We ran r2SCAN+D3(BJ) on MgFeSe (space group P$\bar{3}$m1) and found that its volume of the conventional unit cell is 124.2 Å³, its number of atoms in the cell is 6 and its volume per atom is 20.70 Å³. We ran HSE on zinc orthosilicate-IV and found that its volume of the conventional unit cell is 653.5 Å³ and its number of atoms in the cell is 56. We ran optB86b-vdW on AlB2-type hafnium diboride and found that its volume of the conventional unit cell (Z = 1) is 29.70 Å³ and its volume per atom is 9.900 Å³. When PtAg$_{5}$ (space group Pmmm) is calculated with BEEF-vdW, the volume of the conventional unit cell is 107.8 Å³, the number of formula units Z is 1 and the volume per atom is 17.97 Å³. When In$_{4}$ZnHgIr$_{2}$ (space group P4$_{2}$/m) is calculated with HSE, the volume of the conventional unit cell is 347.7 Å³ and the number of formula units Z is 2. When GaGeTe (space group R-3m) is calculated with r2SCAN+rVV10, the volume of the conventional unit cell (hexagonal axes, Z = 6) is 499.9 Å³. We ran GGA-PBE on Ca6AgAl (space group Pmn21) and found that its volume of the conventional unit cell is 555.4 Å³ and its number of formula units Z is 2. We ran r²SCAN on MgNbNi6 (space group P4/mmm) and found that its volume of the conventional unit cell (Z = 1) is 94.64 Å³.